## orthorhombic In$_{4}$S$_{3}$ [Pnnm]
r²SCAN+rVV10 results
unit cell volume: 709.5 Å³
number of formula units Z: 4
volume per atom: 25.34 Å³

## α-calcium pentafluoroaluminate
DFT (PBEsol) results
unit cell volume (28 atoms): 367.1 Å³

## FrRbAg2Te2 [P-3m1]
hybrid DFT (HSE06) results
unit cell volume (6 atoms): 223.9 Å³

## orthorhombic IrCaSr$_{2}$ [Pnma]
PET-OMat-S (machine-learned potential) results
unit cell volume (Z = 4): 540.1 Å³

## monoclinic Cr$_{5}$TlTe$_{8}$ [C2/m]
DFT (r2SCAN) results
unit cell volume: 763.0 Å³
number of formula units Z: 2

## half-Heusler ScPtSb [F-43m]
DFT (r2SCAN) results
unit cell volume (12 atoms): 256.3 Å³
volume per atom: 21.36 Å³

## Rh2O3(II)-type aluminum(III) oxide
DFT (r2SCAN) results
unit cell volume (Z = 4): 166.4 Å³
volume per atom: 8.320 Å³

## orthorhombic CoIr$_{2}$Pt$_{3}$ [Cmmm]
MACE-MPA-0 (machine-learned potential) results
unit cell volume (Z = 4): 349.7 Å³
volume per atom: 14.57 Å³

## orthorhombic Hf$_{11}$GaN$_{12}$ [Amm2]
DFT (r2SCAN) results
unit cell volume (144 atoms): 1869 Å³

## monoclinic Ga$_{2}$Mn$_{6}$Ge [C2/m]
DFT (r2SCAN) results
unit cell volume: 505.4 Å³
number of atoms in the cell: 36

## cubic GeSnO$_{4}$ [F-43m]
DFT (PBE) results
unit cell volume: 604.3 Å³
number of formula units Z: 4
volume per atom: 25.18 Å³

## BiSbTeSe2 [R3m]
HSE06+D3 results
unit cell volume (hexagonal axes, 15 atoms): 417.6 Å³
volume per atom: 27.84 Å³

## chalcopyrite-type zinc germanium diphosphide
hybrid DFT (HSE06) results
unit cell volume (Z = 4): 321.9 Å³

## BaPdGeSi2 [I4mm]
PET-OMAD-S (machine-learned potential) results
unit cell volume: 199.8 Å³
number of atoms in the cell: 10

## monoclinic Ni$_{4}$Fe$_{5}$Si$_{3}$ [C2/m]
DFT (PBEsol) results
unit cell volume: 253.9 Å³
number of atoms in the cell: 24

## double perovskite TaAlCa$_{2}$O$_{6}$
r²SCAN+rVV10 results
unit cell volume: 219.6 Å³
number of formula units Z: 2